With r²SCAN+rVV10, we obtain for HgZnS2 (I-42d) a conventional cell volume of 354.9 Å³ and a number of formula units Z of 4.